Simulation summary

UIrAl (P-62m) by DFT (r2SCAN) → unit cell volume 170.7 Å³, number of atoms in the cell 9
tetragonal VHfCo$_{2}$ (P4/mmm, tetragonal) by DFT-PBEsol → cell volume V 53.91 Å³, number of atoms in the cell 4
hexagonal Ti$_{4}$SiN$_{3}$ (P6$_{3}$/mmc, hexagonal) by DFT (r2SCAN) → cell volume 174.2 Å³, number of formula units Z 2
NaAgXeO2 (P21/c) by DFT (r2SCAN) → volume of the unit cell 951.6 Å³, number of formula units Z 8, volume per atom 23.79 Å³
rhombohedral ZnMgGe$_{2}$O$_{6}$ (R3, rhombohedral) by MACE-MPA-0 (machine-learned potential) → volume of the conventional unit cell (hexagonal axes) 306.2 Å³, number of formula units Z 3
CoCuSi2 (Pmn21) by DFT-PBE → unit cell volume (Z = 2) 100.5 Å³, volume per atom 12.56 Å³
tetragonal Cu$_{4}$Ce$_{4}$O$_{4}$TeS$_{3}$ (I4mm, tetragonal) by DFT-PBEsol → unit-cell volume (Z = 2) 519.6 Å³
rhombohedral La$_{2}$Ge$_{2}$Te (R$\bar{3}$m, rhombohedral) by r2SCAN+rVV10 → volume of the unit cell (hexagonal axes, 15 atoms) 418.2 Å³, volume per atom 27.88 Å³
NiCuIn4 (P4/mmm) by r2SCAN+SOC → cell volume (6 atoms) 120.3 Å³
Ta2Ir5RuSi4 (I4/mmm) by rev-vdW-DF2 → volume of the conventional unit cell 335.3 Å³, number of formula units Z 2
Li3As (Fm-3m) by DFT-PBEsol → unit-cell volume (16 atoms) 228.8 Å³, volume per atom 14.30 Å³
orthorhombic Sn$_{2}$HfSiO$_{8}$ (Pmmm, orthorhombic) by SevenNet-0 (machine-learned potential) → unit-cell volume 138.1 Å³, number of formula units Z 1